| Crystal | Symmetry | Method | Result |
|---|---|---|---|
| alpha′-Ag3In | - | rev-vdW-DF2 | unit cell volume 73.61 Å³; number of formula units Z 1 |
| ordered Mg0.25Cd0.75S | P-43m | r2SCAN | unit cell volume (8 atoms) 197.9 Å³ |
| NaAmGeO4 | Pnma | r2SCAN | unit cell volume (Z = 4) 411.3 Å³ |
| CaPbTi2O6 | P4mm | r2SCAN | unit cell volume (Z = 1) 123.1 Å³ |
| CdSc2Te4 | I-4 | r2SCAN | unit cell volume 523.7 Å³; number of atoms in the cell 14 |
| ordered Cd0.5Zn0.5Se | Pmc2_1 | PBEsol | unit cell volume (8 atoms) 201.4 Å³ |
| GeTiO4 | Cmmm | PBEsol | unit cell volume (Z = 2) 119.1 Å³; volume per atom 9.928 Å³ |
| Ti5AlC2 | P-6m2 | PBEsol | unit cell volume 109.6 Å³; number of atoms in the cell 8; volume per atom 13.70 Å³ |
| ThCr2Si2-type BaRu2As2 | I4/mmm | PBE | unit cell volume (10 atoms) 216.9 Å³ |
| YZnNS | R-3m | r2SCAN+D3(BJ) | unit cell volume (hexagonal axes, Z = 6) 417.8 Å³ |
| CsTl2NbSe4 | I-42m | PET-MAD-S 1.6 (machine-learned potential) | unit cell volume (Z = 2) 551.9 Å³ |
| Sn5C4O | Immm | r2SCAN | unit cell volume 277.3 Å³; number of formula units Z 2 |
| Ru2GeSi | P2_1 | r2SCAN | unit cell volume 109.5 Å³; number of formula units Z 2 |
| B27-TiB | - | r2SCAN | unit cell volume (8 atoms) 85.01 Å³ |
| Ba2In2O5 | P4/mmm | r2SCAN | unit cell volume (9 atoms) 148.1 Å³; volume per atom 16.46 Å³ |
| TiTa2Mn | F-43m | r2SCAN | unit cell volume (16 atoms) 264.5 Å³; volume per atom 16.53 Å³ |